With HSE06 hybrid DFT, we obtain for La2EuZnO5 (space group I4/mcm, #140) a calculated electronic band gap E_g with SOC included of 2.53 eV.
Calculations on ScFePH (space group P4/nmm) with r2SCAN meta-GGA yield an EFG tensor eigenvalue V_zz for Sc of 1.31 ×10²¹ V/m², a η_Q(Sc) of 0.00, a magnitude of C_Q(Sc) of 6.95 MHz, a highest pure quadrupole resonance frequency of scandium of 1.49 MHz, an EFG tensor eigenvalue V_zz for Fe of 2.67 ×10²¹ V/m² and a η_Q(Fe) of 0.00.
With r2SCAN meta-GGA, we obtain for La3Ag2Zn2Si4 (space group Immm, #71) a plasma energy ħω_p of 2.62 eV, an rms band velocity at the Fermi level of 3.73 ×10⁵ m/s, a resistivity–mean free path product (ρλ) of 29.7 ×10⁻¹⁶ Ω m², a smallest principal plasma frequency of 1.79 eV, a maximum plasma energy ħω_p of 2.98 eV and a ρ_0λ along the best axis of 22.0 ×10⁻¹⁶ Ω m².
With r²SCAN+rVV10, we obtain for Im-3m V(110) grown on P-3m1 La2O3(0001) (remark: this method failed a lab check: work of separation) an ideal work of separation (W_sep) of 1.99 J/m^2.
Calculations on GaMoO4 (space group I4_1md, #109) (evaluated at temperature T = 600 K) with r²SCAN+U yield an ω at 50% κ_ph accumulation of 84 cm-1 and an ω at 90% κ_ph accumulation of 258 cm-1.
With r2SCAN meta-GGA, we obtain for Rb2InSbI6 (space group R3) (at 1 GPa) (remark: without LO-TO splitting) a maximum zone-center phonon frequency (no LO-TO splitting) of 117 cm-1.
Calculations on NbAu5 (space group Cmmm, #65) (-1.6% [001] uniaxial strain) with r2SCAN meta-GGA yield an atomic volume of 18 Å3/atom.
With r2SCAN meta-GGA, we obtain for HfNbMn (space group Imma) a max. atomic-sphere spin moment m_s of 2.98 μB and a min E(other magnetic orders) − min E(altermagnetic orders) of -83 meV per magnetic atom.
Calculations on the Cr_Zn defect in BiZn2VO6 (space group P-1, #2) (lattice site 2i, frac. coords [0.28, 0.39, 0.67]) with HSE06 hybrid DFT yield a (0/-) defect level above the top of the valence band of 3.24 eV and a (0/-) defect level below the bottom of the conduction band of 0.81 eV.
With r²SCAN with spin–orbit coupling, we obtain for CaAl2As2 (space group R-3m, #166) a spin splitting of the valence band of 0.00 meV, a k-linear spin-splitting coefficient of the valence band of 0.00 eV Å, a conduction-band spin splitting of 0.00 meV and a CB spin-splitting coefficient α of 0.00 eV Å.
As measured, Al0.25Ga0.75N (alloy) has an optical gap of 4.2 eV (film, nanostructure, 10 K, approximate absorption edge, waveguide layer in GaN quantum dot heterostructure, photoluminescence excitation). With HSE06 hybrid DFT, we obtain for Ga3AlN4 (space group Pm, #6) a calculated bandgap of 3.7 eV.
With r²SCAN+rVV10, we obtain for amorphous Ta2O5-Bi2O3-ZnO-TiO2 (21.4 mol% Bi2O3, 15.4 mol% ZnO and 13.7 mol% TiO2, balance Ta2O5) (remark: a learned potential made the glass) an amorphous limit of thermal conductivity (Cahill–Pohl) at 300 K of 0.65 W m⁻¹ K⁻¹, a high-temperature amorphous limit of thermal conductivity (Cahill–Pohl) of 0.68 W m⁻¹ K⁻¹, a longitudinal speed of sound of 3.46 km/s and a shear wave velocity of 1.88 km/s.